| compound | space group | theory | remark | result |
|---|---|---|---|---|
| Co4Ga3Ge | R3 | r²SCAN | - | largest atomic moment 0.98 μB; magnetisation 0.38 T; size of the spin polarisation at Fermi level 72 %; lead of parallel spins over the best other order 21 meV per magnetic atom |
| CoNi8 | I4/mmm | r²SCAN | - | largest atomic moment 2.08 μB; magnetisation 0.97 T; size of the spin polarisation at Fermi level 68 %; lead of parallel spins over the best other order 69 meV per magnetic atom |
| FeNb15O11 | P4/mmm | r²SCAN | - | largest atomic moment 2.19 μB; lead of parallel spins over the best other order -29 meV per magnetic atom |
| CuMgCrTe3 | C2/m | r2SCAN+rVV10 | the magnetic order is undecided | largest atomic moment 3.21 μB; magnetisation 0.00 T; lead of parallel spins over the best other order 0.0 meV per magnetic atom |
| NiWN2 | P63/mmc | r²SCAN | - | largest atomic moment 1.50 μB; magnetisation 0.00 T; size of the spin polarisation at Fermi level 0.00 %; lead of parallel spins over the best other order -33 meV per magnetic atom |
| Cr4GeS8 | F-43m | r²SCAN | - | largest atomic moment 2.57 μB; magnetisation 0.00 T; lead of parallel spins over the best other order -17 meV per magnetic atom |
| MnPd5 | P-62m | r²SCAN | the magnetic order is undecided | largest atomic moment 4.23 μB; magnetisation 0.73 T; size of the spin polarisation at Fermi level 50 %; lead of parallel spins over the best other order 6 meV per magnetic atom |
| FeScTaO5 | P21 | r2SCAN+U | - | largest atomic moment 3.41 μB; magnetisation 0.00 T; lead of parallel spins over the best other order -1 meV per magnetic atom |